We ran r2SCAN+rVV10 on NiSe6I2 (P-1, no. 2) and found that its net moment is 0.00 μB/atom.
We ran r2SCAN-L on NiIn2 (Fm-3m) (on the lattice of AuIn2) and found that its net moment is 0.00 μB/atom.
When Rb3La3PaSe8 (R-3m, no. 166) is calculated with r2SCAN+rVV10, the net moment is 0.00 μB/atom.
We ran r2SCAN+U on Ni2P3O10 (P21/m) and found that its net moment is 0.00 μB/atom.
We ran r2SCAN+rVV10 on NiRhBi4 (Cm, no. 8) and found that its net moment is 0.00 μB/atom.
When BiSc3Ge12Se18 (R-3, no. 148) is calculated with r2SCAN+rVV10, the net moment is 0.00 μB/atom.
When LaCo2GeP (I4mm) is calculated with r²SCAN, the net moment is 0.34 μB/atom.
We ran r2SCAN+U on perovskite CaMnO3 (Pnma, no. 62) and found that its net moment is 0.00 μB/atom.
When AgGaTeS (Cc, no. 9) is calculated with r²SCAN, the net moment is 0.00 μB/atom.
When ZrB3 (P63/mmc, no. 194) is calculated with r²SCAN, the net moment is 0.00 μB/atom.
When Fe2Si3 (P-3m1) is calculated with r²SCAN, the net moment is 0.00 μB/atom.
We ran r²SCAN on tetragonal zircon BiVO4 and found that its net moment is 0.00 μB/atom.
We ran r²SCAN on Ti11Pt4Zn9 (Cmmm, no. 65) and found that its net moment is 0.00 μB/atom.
We ran DD-RSH-CAM on K2MnGeF6 (R-3, no. 148) ((0001) in-plane biaxial strain of +2%) and found that its net moment is 0.50 μB/atom.
We ran r2SCAN+rVV10 on K2Na2US4 (C2/m, no. 12) and found that its net moment is 0.00 μB/atom.
When RbLiIrCl6 (P312, no. 149) is calculated with r2SCAN+rVV10, the net moment is 0.11 μB/atom.
When Hf2NiAs (P21/m, no. 11) is calculated with r²SCAN, the net moment is 0.00 μB/atom.
When BaVO3 (P63/mmc, no. 194) is calculated with r²SCAN, the net moment is 0.20 μB/atom.
When ordered Cd0.5Zn0.5SnSb2 (I-4, no. 82) is calculated with vdW-DF-cx, the net moment is 0.00 μB/atom.
When MnGe2Te2F2 (P-4m2) is calculated with r²SCAN, the net moment is 0.00 μB/atom.
When Bi2SeS2 (Pnma) is calculated with r²SCAN, the net moment is 0.00 μB/atom.
When FeF4 (Cmmm, no. 65) is calculated with MS0 (remark: not the ground state), the net moment is 0.00 μB/atom.
We ran r²SCAN on K3MnCr2S6 (C2/m, no. 12) and found that its net moment is 0.83 μB/atom.
We ran r²SCAN on V2GaC (R-3m, no. 166) and found that its net moment is 0.00 μB/atom.
When Na3NpSb2Se6 (C2/m, no. 12) is calculated with r2SCAN+rVV10, the net moment is 0.00 μB/atom.
When Mn7O12 (Im-3, no. 204) is calculated with r2SCAN+U, the net moment is 1.32 μB/atom.
We ran mBEEF on Rb3ErV2O8 (P-3m1, no. 164) (remark: not the ground state) and found that its net moment is 0.21 μB/atom.
When trirutile Ta2VO6 is calculated with r2SCAN+U, the net moment is 0.00 μB/atom.
When RbKAs (Pmma, no. 51) is calculated with r2SCAN+rVV10, the net moment is 0.11 μB/atom.
We ran r²SCAN on Ti8FeZn3 (P4/mmm, no. 123) and found that its net moment is 0.00 μB/atom.
We ran rev-vdW-DF2 on ZrMoO5 (P4/nmm, no. 129) and found that its net moment is 0.00 μB/atom.
When TbCuOSe (P4/nmm) is calculated with r²SCAN (remark: 4f moments left out), the net moment is 0.00 μB/atom.